Computed values

Calculations on ZrTiN$_{2}$ [C2/m] (lattice parameters set to HfZrN$_{2}$ values) with r²SCAN yield a density of states within about 0.4 eV of the Fermi level of 0.431 states/eV per atom. With r2SCAN+rVV10, we obtain for Sc9Sn2N8 [P-3m1] a density of 4.99 g/cm³, an energy above competing phases of 31 meV/atom, a cohesive energy of 6.33 eV/atom and a states at Fermi level of 0.21 per eV per atom. Calculations on a cubic CoSi (100)/orthorhombic BaBr$_{2}$ (100) junction with r2SCAN+rVV10 yield a shortest distance across of 2.41 Å and an interface dipole of -0.143 eV. With r²SCAN, we obtain for SnTiSc [P4/nmm] a quadrupole coupling size (Ti) of 1.45 MHz, a highest NQR line (Ti) of 0.310 MHz, a field gradient Vzz (Sn) of -0.55 ×10²¹ V/m² and a field gradient's asymmetry (Sn) of 0.00. With r2SCAN + spin-orbit coupling, we obtain for holes in Cd$_{5}$TeS$_{4}$ [I$\bar{4}$m2] (remark: The undoped crystal's own electrons and holes change the coefficient by 10 μV/K or more up to 10¹⁸ per cm³ at 900 K, and the second set's often at heavier doping and lower temperature too. Those values hang on the gap, and on giving electrons and holes the same relaxation time. r2SCAN usually makes a gap too narrow. HSE06 gives these bands a gap of 1.21 eV) a Seebeck coefficient at 300 K (doping 1e+18 per cm³) of 496 μV/K, a Seebeck coefficient at 300 K (doping 1e+19 per cm³) of 305 μV/K, a Seebeck coefficient at 300 K (doping 1e+20 per cm³) of 177 μV/K and a Seebeck coefficient at 300 K (doping 1e+21 per cm³) of 67 μV/K. With r2SCAN+rVV10, we obtain for AcHICl [R3m] an exfoliation energy of 12.0 meV/Å², an exfoliation energy of 48 meV/atom and a layer step in vacuum level of 0.27 eV. With r2SCAN+rVV10, we obtain for LiCs$_{2}$Cl$_{3}$ [Cmcm] an electron density of states mass of 0.48 m_e, an effective density of conduction states at 300 K of 8.3e+18 per cm³, a distance to the next conduction band of 0.20 eV, a hole mass of 3.5 m_e, a hole density of states mass of 5.1 m_e and an effective density of valence states at 300 K of 2.9e+20 per cm³. Calculations on RbNaSn2Br6 [R3] with r2SCAN+rVV10 yield a nearest neighbours (Sn–Br) of 2.79 Å, a nearest neighbours (Na–Br) of 2.98 Å and a nearest neighbours (Rb–Br) of 3.36 Å. With r²SCAN, we obtain for the (3 1 1) surface plane of L12 GaFe$_{3}$ (thickness t = 5.4 Å) a calculated band gap of 0.0 eV. With r2SCAN with HSE06 band edges, we obtain for Nb$_{4}$N$_{5}$/SiGe (100) (remark: this method failed its lab check) an electron barrier of 0.87 eV and a hole barrier of 0.17 eV. With r²SCAN, we obtain for the Nb 3d core level of rutile NbO$_{2}$ [P4$_{2}$/mnm] (reference: niobium, in space group 229) a binding energy from the Fermi level of 204.79 eV, a binding energy shift of 2.49 eV, an initial state part of the shift of 2.82 eV and a screening part of the shift of -0.33 eV. Calculations on LuAlB$_{2}$O$_{6}$ [R$\bar{3}$] with HSE yield a calculated band gap of 7.8 eV. Calculations on La$_{3}$As$_{2}$O [Pnma] with r2SCAN+rVV10 yield a volume of 26 Å³ per atom. With r2SCAN with HSE06 band edges, we obtain for substitutional Li on the Cd site (Li$_\text{Cd}$) in CdBeSi$_{2}$P$_{4}$ [I$\bar{4}$] (at the chemical potential limit most favorable to the defect) a formation energy with Fermi level at valence band top (charge +1) of 1.89 eV, a formation energy with Fermi level at valence band top (charge 0) of 1.33 eV and a formation energy with Fermi level at valence band top (charge -1) of 1.38 eV. With r²SCAN, we obtain for Au$_{4}$RbCs$_{3}$ [P6$_{3}$/mmc] a density of 4.55 g/cm³, an energy above competing phases of 134 meV/atom and a cohesive energy of 2.27 eV/atom. With r²SCAN, we obtain for In$_{4}$Pt$_{4}$Sr$_{3}$ [Immm] a bulk modulus of 79 GPa.